| Compound | Symmetry | Method | Result |
|---|---|---|---|
| Ce3HfO7 (cerium hafnium oxide) | Cmcm, orthorhombic | r2SCAN+U | mean Bader basin volume (Ce) 16.8 Å³; mean Bader basin volume (Hf) 10.2 Å³; mean Bader basin volume (O) 14.3 Å³ |
| Li2UI6 (lithium uranium iodide) | P-31c, trigonal | r2SCAN+rVV10 | mean Bader basin volume (Li) 4.2 Å³; mean Bader basin volume (U) 21.6 Å³; mean Bader basin volume (I) 49.1 Å³ |
| Sc-Hf-Pd compound Sc5HfPd6 | Immm, orthorhombic | r2SCAN meta-GGA | mean Bader basin volume (Sc) 11.0 Å³; mean Bader basin volume (Hf) 13.9 Å³; mean Bader basin volume (Pd) 24.5 Å³ |
| K3InSi2O7 | P6_3/mmc, hexagonal | r2SCAN meta-GGA | mean Bader basin volume (K) 18.7 Å³; mean Bader basin volume (In) 11.2 Å³; mean Bader basin volume (Si) 2.8 Å³; mean Bader basin volume (O) 16.1 Å³ |
| CaIr2Ge4 (calcium iridium germanide) | Pnma, orthorhombic | r2SCAN meta-GGA | mean Bader basin volume (Ca) 12.3 Å³; mean Bader basin volume (Ir) 21.7 Å³; mean Bader basin volume (Ge) 16.2 Å³ |
| C7H6N6O6 | P-1, triclinic | r2SCAN+rVV10 | mean Bader basin volume (C) 8.1 Å³; mean Bader basin volume (H) 3.6 Å³; mean Bader basin volume (O) 15.2 Å³; mean Bader basin volume (N) 11.2 Å³ |
| Sc2ZrZnN (scandium zirconium zinc nitride) | P4/mmm, tetragonal | r2SCAN meta-GGA | mean Bader basin volume (Sc) 11.8 Å³; mean Bader basin volume (Zr) 17.3 Å³; mean Bader basin volume (Zn) 30.4 Å³; mean Bader basin volume (N) 13.5 Å³ |
| Cr-Rh-Al compound CrRh6Al | P4/mmm, tetragonal | r2SCAN meta-GGA | mean Bader basin volume (Cr) 9.5 Å³; mean Bader basin volume (Rh) 15.6 Å³; mean Bader basin volume (Al) 5.4 Å³ |
| iron trialuminide | Cmcm, orthorhombic | r2SCAN meta-GGA | mean Bader basin volume (Fe) 26.4 Å³; mean Bader basin volume (Al) 10.0 Å³ |
| Na2CaPuBr8 (sodium calcium plutonium bromide) | P2/m, monoclinic | r2SCAN+U | mean Bader basin volume (Na) 10.0 Å³; mean Bader basin volume (Ca) 14.2 Å³; mean Bader basin volume (Pu) 19.4 Å³; mean Bader basin volume (Br) 42.7 Å³ |
| ordered Mg0.2Cd0.8O | I-4, tetragonal | r2SCAN meta-GGA | mean Bader basin volume (Mg) 5.2 Å³; mean Bader basin volume (Cd) 17.4 Å³; mean Bader basin volume (O) 15.6 Å³ |
| Pt-Cu-Sn compound Pt2CuSn | Pmmn, orthorhombic | r2SCAN meta-GGA | mean Bader basin volume (Pt) 18.6 Å³; mean Bader basin volume (Cu) 11.0 Å³; mean Bader basin volume (Sn) 14.2 Å³ |